DFT results

When L12 MnNi3 is calculated with GGA-PBE, the unit cell volume is 45.37 Å³ and the number of formula units Z is 1. When the magnesium hafnium phosphide MgHf2P3 (P-3m1, No. 164) is calculated with r2SCAN meta-GGA, the cell volume is 110.2 Å³, the number of formula units Z is 1 and the volume per atom is 18.36 Å³. When the iron oxide Fe4O5 (Cmcm, No. 63) is calculated with optB88-vdW, the cell volume V (36 atoms) is 352.4 Å³. When Hf2TiPd4P4 (Pm) is calculated with PET-OMat-S (machine-learned potential), the conventional cell volume is 179.8 Å³ and the number of atoms in the cell is 11. When Ag2GaAlS4 (I-4) is calculated with MACE-MPA-0 (machine-learned potential), the unit cell volume is 351.6 Å³, the number of formula units Z is 2 and the volume per atom is 21.98 Å³. When intermetallic BaCaAu2Bi2 (P-3m1, No. 164) is calculated with GGA-PBEsol, the cell volume is 170.5 Å³ and the number of formula units Z is 1. When intermetallic Cr3VAl4 (P4/mmm, No. 123) is calculated with r2SCAN meta-GGA, the cell volume is 113.4 Å³, the number of atoms in the cell is 8 and the volume per atom is 14.17 Å³. When Pt2SSe (P-4m2) is calculated with GGA-PBEsol, the cell volume (4 atoms) is 79.00 Å³. We ran TM on Ag2B2SSe3 (C2, No. 5) and found that its cell volume V (16 atoms) is 283.1 Å³ and its volume per atom is 17.70 Å³. When the zirconium titanium ruthenium nitride Zr2TiRuN4 (P21/m, No. 11) is calculated with GGA-PBEsol, the unit-cell volume (Z = 2) is 168.5 Å³. We ran r2SCAN meta-GGA on the vanadium sulfide VS (P-6m2, No. 187) and found that its unit cell volume is 26.30 Å³ and its number of atoms in the cell is 2. We ran GGA-PBE on cubic CsPbF3 (Pm-3m) and found that its cell volume V is 118.1 Å³ and its number of atoms in the cell is 5. We ran PET-OMat-S (machine-learned potential) on the lead germanide PbGe7 (R3, No. 146) and found that its volume of the conventional unit cell (hexagonal axes, 24 atoms) is 570.8 Å³. We ran r2SCAN meta-GGA on the mercury indium fluoride HgIn2F2 (I4/mmm, No. 139) and found that its cell volume (Z = 2) is 212.9 Å³. When the manganese copper antimonide MnCu7Sb4 (Amm2, No. 38) is calculated with SevenNet-l3i5 (machine-learned potential), the conventional cell volume (Z = 2) is 401.2 Å³ and the volume per atom is 16.71 Å³. We ran r2SCAN meta-GGA on the tantalum nickel arsenide Ta2NiAs (P21/m, No. 11) and found that its volume of the unit cell (Z = 2) is 121.5 Å³ and its volume per atom is 15.19 Å³. When benitoite-type BaSnSi3O9 is calculated with r2SCAN meta-GGA, the conventional cell volume (28 atoms) is 390.6 Å³. We ran DFT-LDA on the tin zinc telluride SnZnTe2 (I4/mcm, No. 140) and found that its volume of the unit cell is 405.4 Å³ and its number of formula units Z is 4. We ran r2SCAN meta-GGA on TlHIF7 (P-1, No. 2) and found that its cell volume (20 atoms) is 303.6 Å³. We ran GGA-PBEsol on the vanadium aluminum boride V4AlB5 (Amm2, No. 38) and found that its volume of the unit cell (20 atoms) is 188.6 Å³ and its volume per atom is 9.431 Å³. We ran MS2 on ottemannite Sn2S3 (Pnma) and found that its volume of the unit cell (20 atoms) is 484.2 Å³. When CaYAu2Sn2 (P-3m1) is calculated with rev-vdW-DF2, the cell volume (6 atoms) is 146.9 Å³ and the volume per atom is 24.49 Å³. When NiIrPS3 (Pmn21, No. 31) is calculated with r²SCAN+rVV10, the unit cell volume (12 atoms) is 186.1 Å³. We ran GGA-PBEsol on intermetallic Pd7AgCuSn3 (Imm2, No. 44) and found that its volume of the conventional unit cell is 377.2 Å³ and its number of atoms in the cell is 24. We ran GGA-PBEsol on the hafnium zirconium nitride HfZrN (Cmmm, No. 65) and found that its unit cell volume (12 atoms) is 184.6 Å³. When intermetallic TlPb (R-3m, No. 166) is calculated with SCAN, the unit cell volume (hexagonal axes, 6 atoms) is 179.9 Å³ and the volume per atom is 29.98 Å³. We ran GGA-PBEsol on Sr2CdPBi (P4/mmm) and found that its unit cell volume is 161.4 Å³ and its number of formula units Z is 1. When the copper silicide Cu4Si (I4/m, No. 87) is calculated with HSE12, the cell volume (10 atoms) is 119.8 Å³ and the volume per atom is 11.98 Å³. When NbAu4 (I4/m) is calculated with r2SCAN meta-GGA, the unit cell volume is 174.0 Å³ and the number of atoms in the cell is 10. When ordered W0.75Mo0.25S3 (P4, No. 75) is calculated with r2SCAN meta-GGA, the volume of the unit cell is 402.8 Å³, the number of atoms in the cell is 16 and the volume per atom is 25.17 Å³. When Ge3Se2Te (Immm, No. 71) is calculated with PET-OMAD-S (machine-learned potential), the cell volume V is 275.0 Å³ and the number of atoms in the cell is 12. When intermetallic NbMo2 (P-3m1, No. 164) is calculated with GGA-PBEsol, the volume of the conventional unit cell is 47.86 Å³ and the number of atoms in the cell is 3.